DFT results

We ran DFT (r2SCAN) on K2Np2S5 (Cmce) and found that its computed width of the forbidden gap in the insulating spin sub-band is 1.54 eV.

We ran r2SCAN+U on YCu3Ni4O12 (Im-3) and found that its computed width of the forbidden gap in the insulating spin sub-band is 1.49 eV.

When Ca2MnRhO6 (C2/m) is calculated with r2SCAN+U, the computed width of the forbidden gap in the insulating spin sub-band is 0.56 eV.

When Cs2LiCdF6 (Fm-3m) is calculated with DFT (r2SCAN), the computed width of the forbidden gap in the insulating spin sub-band is 6.95 eV.

We ran DFT (r2SCAN) on CuMnCr4Se8 (F-43m) and found that its computed width of the forbidden gap in the insulating spin sub-band is 1.56 eV.

When U2SbO2 (I4/mmm) is calculated with DFT (r2SCAN), the computed width of the forbidden gap in the insulating spin sub-band is 1.07 eV.

We ran DFT (r2SCAN) on Sr2PdRhO6 (C2/m) and found that its computed width of the forbidden gap in the insulating spin sub-band is 1.30 eV.